DFT results

1. CrPd6Cu (P4/mmm): r²SCAN with spin–orbit coupling magnetic anisotropy constant K -0.46 MJ/m³, anisotropy energy E_ani -0.33 meV per magnetic atom
2. Fe5Hf4Ta (#123): r²SCAN with spin–orbit coupling magnetic anisotropy constant K 2.11 MJ/m³, anisotropy energy E_ani 0.40 meV per magnetic atom
3. La4Mn3Sb8 (#121): r²SCAN with spin–orbit coupling magnetic anisotropy constant K 0.20 MJ/m³, anisotropy energy E_ani 0.17 meV per magnetic atom, spin part of the magnetisation 0.13 T
4. CaMn2O4 (#70): r²SCAN with spin–orbit coupling magnetic anisotropy constant K 2.34 MJ/m³, anisotropy energy E_ani 0.60 meV per magnetic atom
5. CrF8Pb2Sr (#2): r²SCAN with spin–orbit coupling magnetic anisotropy constant K 0.34 MJ/m³, anisotropy energy E_ani 0.42 meV per magnetic atom, anisotropy field Ba 3.6 T, hardness parameter κ 2.74, theoretical limit of the magnetic energy product (BH)_max 11 kJ/m³, spin part of the magnetisation 0.24 T
6. Cd2Cl9MnRb3 (#164): r²SCAN with spin–orbit coupling magnetic anisotropy constant K 0.0027 MJ/m³, anisotropy energy E_ani 0.0068 meV per magnetic atom
7. NiPt4Au (P4/mmm): r²SCAN with spin–orbit coupling magnetic anisotropy constant K -2.80 MJ/m³, anisotropy energy E_ani -1.6 meV per magnetic atom, spin part of the magnetisation 0.25 T
8. MnTe2O5 (P42/nbc): r²SCAN with spin–orbit coupling magnetic anisotropy constant K 0.13 MJ/m³, anisotropy energy E_ani 0.099 meV per magnetic atom